Computed values

Crystal  Space group  Theory  Remark  Result
ordered In0.5Al1.5S0.5Te2.5  Cm  rVV10  -  volume of the conventional unit cell 622.6 Å³; number of atoms in the cell 20
Na-Ca-Mg-Rh compound NaCa2Mg8Rh4  I4/mmm  r2SCAN  -  unit-cell volume 1168 Å³; number of formula units Z 4
Hg5Se2Te3  I-4m2  LDA  -  cell volume 631.4 Å³; number of formula units Z 2
ZnHfN2  P3m1  PBE  -  unit cell volume 49.24 Å³; number of atoms in the cell 4; volume per atom 12.31 Å³
potassium copper hafnium selenide (KCuHfSe3)  Cmcm  r2SCAN  -  unit cell volume (24 atoms) 577.0 Å³
KCuNiF6  F-43m  HSE06  -  cell volume V 472.0 Å³; number of formula units Z 4
HgGa4P4Te  R3m  LDA  -  unit-cell volume (hexagonal axes) 659.5 Å³; number of atoms in the cell 30
Ge2Sb2Se5  P-3m1  r2SCAN+rVV10  -  conventional cell volume 224.2 Å³; number of formula units Z 1
C12H8AgN5S3  C2  r2SCAN+D3(BJ)  -  volume of the conventional unit cell (58 atoms) 730.3 Å³
B19 WIr  Pmma  LDA  -  conventional cell volume (Z = 2) 57.98 Å³
BeGaAsTe  Pna21  r2SCAN+rVV10  -  unit cell volume 358.2 Å³; number of formula units Z 4
Ag16Sn7TaTe8S16  P1  r2SCAN+rVV10  -  volume of the unit cell (Z = 1) 1251 Å³
rosiaite-type strontium metaantimonate  -  PET-OMat-S (machine-learned potential)  -  cell volume V 135.6 Å³; number of atoms in the cell 9; volume per atom 15.07 Å³
Ag3PTe4  Pmn21  HSE06  -  volume of the unit cell (16 atoms) 490.1 Å³
CrTeBr  C2/m  rVV10  -  cell volume 323.4 Å³; number of atoms in the cell 12
MnFe3Pd3Ni  Pmm2  PBEsol  -  unit cell volume (Z = 1) 102.7 Å³
hafnium tantalum silicide (HfTaSi2)  R-3m  LAK  -  volume of the conventional unit cell (hexagonal axes) 219.1 Å³; number of formula units Z 3; volume per atom 18.26 Å³
LaSbS2Br2  P21/c  rev-vdW-DF2  -  unit-cell volume 1341 Å³; number of atoms in the cell 48
W2BSi  P-6m2  r2SCAN  -  unit cell volume 51.97 Å³; number of atoms in the cell 4
Pd-Cu-Au compound PdCu6Au5  Immm  r2SCAN  -  volume of the unit cell (Z = 2) 343.0 Å³
Zr3Ti3SiAs2  P-62m  r2SCAN  -  unit-cell volume (Z = 1) 158.5 Å³
Zr-Fe-Co compound ZrFe3Co2  Imm2  LDA  -  unit cell volume (Z = 2) 142.9 Å³
pyrite-type tin(IV) oxide  Pa-3  r2SCAN  -  unit cell volume 132.7 Å³; number of formula units Z 4; volume per atom 11.06 Å³
Ge2SiCN4O2  P1  SevenNet-l3i5 (machine-learned potential)  -  unit cell volume (10 atoms) 114.6 Å³
thallium niobium oxide (Tl2Nb2O7)  Ima2  SCAN  -  unit cell volume (Z = 4) 610.3 Å³
La-Rh-Ir-Au compound La6RhIr2Au  R3  r2SCAN  -  unit-cell volume (hexagonal axes) 944.7 Å³; number of atoms in the cell 30
CaPtV2O8  P-3m1  r2SCAN  -  unit-cell volume 168.1 Å³; number of formula units Z 1
cesium cadmium tin chloride (Cs2CdSnCl6)  P4/mmm  PBE  -  unit-cell volume 331.6 Å³; number of formula units Z 1; volume per atom 33.16 Å³
Co-Ni-Cu compound Co3Ni2Cu  C2/m  EAM (force field)  -  cell volume 134.1 Å³; number of formula units Z 2
cobalt metal (Co)  Fm-3m  r2SCAN  -  volume of the conventional unit cell (4 atoms) 43.41 Å³
carbon bisulfide (CS2)  Cmce  rVV10  -  cell volume V (Z = 4) 295.1 Å³; volume per atom 24.59 Å³
HOF  P212121  r2SCAN+D3(BJ)  doubtful: two programs disagree under rVV10  volume of the unit cell (12 atoms) 109.4 Å³